Calculated properties

anti-ReO3 cuprous nitride, +3% [111] uniaxial strain, lateral dimensions fixed
functional: CAM-B3LYP
calculated energy band gap: 3.76 eV
measured: unstrained Cu3N (Pm-3m): band gap = 1.75 eV